When a (010)-oriented surface of silver selenate [Fddd] (terminated by 2 O, with Ag beneath) is calculated with r²SCAN, the outward shift δz of outer O atoms with respect to mid-slab is -0.01 Å.

When silver vanadium phosphorus oxide [C2/m] is calculated with r²SCAN, the average Ag Bader charge is 0.75 e, the average V Bader charge is 2.30 e, the average P Bader charge is 3.88 e and the average O Bader charge is -1.28 e.

When CaGeSi [C2/m] is calculated with r²SCAN, the real relative permittivity (n² − k²) at 633 nm is 19 and the ε$_2$ at 633 nm is 9.0.

When a hexagonal NiSb(0001)/hexagonal CdSe(11-20) Schottky contact is calculated with r2SCAN+rVV10 with HSE06 band edges (remark: this method failed a lab check: a barrier's change between two metals on one substrate), the Schottky barrier height for electrons is 0.00 eV and the Schottky barrier height for holes is 1.46 eV.

When CaCo$_4$Sb$_{12}$ [Im-3] is calculated with r²SCAN, the m(Ca) is 0.06 μ_B and the m(Co) is 0.49 μ_B.

When B2 VRu (600 K) is calculated with r²SCAN (remark: metallic, and in good metals electrons carry most of the heat; the lattice part leaves out scattering by electrons, so may be too high), the κ$_{ph}$ is 7.5 W/mK, the isotopically pure lattice thermal conductivity is 7.6 W/mK, the lattice thermal conductivity of a polycrystal with 100 nm grains is 6.6 W/mK, the lattice thermal diffusivity is 2.5 mm²/s, the C$_V$ per unit volume is 3.03 MJ/(m³ K) and the anharmonic linewidth/frequency (heat-capacity-weighted, %) is 2.5.

When HgGaTeCl [P3m1] is calculated with r2SCAN+rVV10, the first-neighbor distance r(Ga–Cl) is 2.15 Å, the first-neighbor distance r(Ga–Te) is 2.63 Å and the first-neighbor distance r(Hg–Cl) is 3.54 Å.

We ran r2SCAN with HSE06 band edges on a Sr vacancy defect (VSr) in strontium thiocyanate [C2/c] (in equilibrium with the host's decomposition products) (remark: further charges may be stable) and found that its ΔE$_f$(q = 0) with the Fermi energy at the VBM is 3.75 eV, its ΔE$_f$(q = -1) with the Fermi energy at the VBM is 4.37 eV and its ΔE$_f$(q = -2) with the Fermi energy at the VBM is 6.35 eV.

When hole-type charge carriers in ZnGaON [Pca2$_1$] is calculated with r2SCAN with spin–orbit coupling, the peak τ-scaled power factor σS²/τ at room temperature is 11 ×10¹⁰ W/(m K² s), the peak τ-scaled power factor σS²/τ at 600 K is 27 ×10¹⁰ W/(m K² s) and the peak τ-scaled power factor σS²/τ at 900 K is 44 ×10¹⁰ W/(m K² s).

When Cl on O's site in Mg3TeO6 [R-3] (site 18f at 0.03 0.2 0.4) is calculated with r2SCAN with HSE06 band edges, the (+/0) donor level above the valence band is 4.18 eV, the donor ionization energy (+/0) is 0.92 eV, the acceptor ionization energy (0/-) is 4.29 eV and the (0/-) acceptor level below the conduction band is 0.80 eV.

When CaTaNi$_{10}$ [Pmmm] is calculated with r²SCAN, the unscreened plasma frequency is 3.51 eV, the root mean square (RMS) electron velocity on the Fermi surface is 2.81 ×10⁵ m/s, the ρ·λ is 12.8 ×10⁻¹⁶ Ω m², the plasma frequency along the direction where it is lowest is 2.82 eV, the largest principal plasma frequency is 4.08 eV and the resistivity–mean free path product along the best axis is 9.56 ×10⁻¹⁶ Ω m².

When V$_2$MnRu$_2$Ir [I4/mmm] is calculated with MGGAC (remark: not the ground state), the density of states N(E) averaged over approximately E$_F$ ± 0.4 eV is 0.733 states/eV per atom, the spin polarisation near the Fermi level is 45.72 % and the maximum spin magnetic moment on a single atom is 3.878 μ_B.